Calculations on BeCdSnPbAs4 in I-4 with TPSS yield a formation energy referenced to the I-42m phases of BeCdSn2As4 and BeCdPb2As4 of -0.283 meV per atom. With r2SCAN, we obtain for PoO2 in Pa-3 a heat of formation of -1.0 eV/atom. Experimentally, PoO2 (Fm-3m) has a formation enthalpy of -60 kcal/mol (298 K). With r2SCAN, we obtain for SrPd2Ge in No. 59 a V_zz(Sr) of -7.26 ×10²¹ V/m², a (V_xx − V_yy)/V_zz at the Sr site of 0.02, a magnitude of the Sr quadrupole coupling constant of 53.6 MHz, a highest NQR transition frequency for Sr of 8.93 MHz, a V_zz(Pd) of 11.5 ×10²¹ V/m² and a (V_xx − V_yy)/V_zz at the Pd site of 0.08. Calculations on La2Ag4Ga3Sn in No. 115 with r2SCAN yield a V_zz(La) of 4.98 ×10²¹ V/m², a (V_xx − V_yy)/V_zz at the La site of 0.35, a magnitude of the La quadrupole coupling constant of 24.8 MHz, a highest NQR transition frequency for La of 5.25 MHz, a V_zz(Sn) of -14.3 ×10²¹ V/m² and a (V_xx − V_yy)/V_zz at the Sn site of 0.00. Calculations on a N substitutional on C (NC) in HfZrC in No. 156 (1 in 9) with HSE06 yield a D(E) averaged from about 0.4 eV below to about 0.4 eV above E_F of 0.532 states/eV per atom. With r2SCAN+rVV10, we obtain for Ge2OF2 in No. 12 a splitting of the top two valence bands of 0.34 eV. With r2SCAN+rVV10, we obtain for C6H16Br6N4O4Re in No. 2 a N 2p orbital occupancy per atom of 3.1, a normalized first moment of the occupied N 2p projected density of states about the VBM of -6.64 eV, a H 1s orbital occupancy per atom of 0.4, a normalized first moment of the occupied H 1s projected density of states about the VBM of -7.83 eV, a Re 5d orbital occupancy per atom of 5.1 and a normalized first moment of the occupied Re 5d projected density of states about the VBM of -2.69 eV. With r2SCAN, we obtain for Sc2AlSi2 in No. 127 a calculated density of 3.32 g/cm^3, a cohesive energy (E_coh) of 4.93 eV/atom and an electronic DOS g(E_F) of 0.305 per eV per atom. With r2SCAN+rVV10, we obtain for NaBaYBr6 in No. 163 a valence-band hole effective mass within the ab plane of 14 m_e and an effective hole mass along the crystallographic c axis of 1.8 m_e. With r2SCAN, we obtain for a (10-11) slab of Ca2MnPt3 in No. 166 (a half-occupied layer of Pt termination above Ca) a surface relaxation Δz of the outer Pt atoms (relative to the slab center, outward positive) of -0.16 Å. Calculations on Ni2PtB in No. 62 with r2SCAN yield a computed band-gap energy of 0.0 eV. With r2SCAN, we obtain for KRhZnH6 in No. 149 a V_zz(K) of -2.21 ×10²¹ V/m², a (V_xx − V_yy)/V_zz at the K site of 0.00, a magnitude of the K quadrupole coupling constant of 3.22 MHz, a highest NQR transition frequency for K of 1.61 MHz, a V_zz(Rh) of 2.75 ×10²¹ V/m² and a (V_xx − V_yy)/V_zz at the Rh site of 0.00.